| Crystal | Case | Functional | Cubic anharmonicity of the forces at classical thermal amplitudes as a percentage of the harmonic term | Γ_4ph as a percentage of Γ_total for heat-carrying phonons | Percentage contribution of tunneling to thermal conductivity |
|---|---|---|---|---|---|
| hexagonal NbSi2 | for T = 300 K | r2SCAN | 13 | 5 | 1 |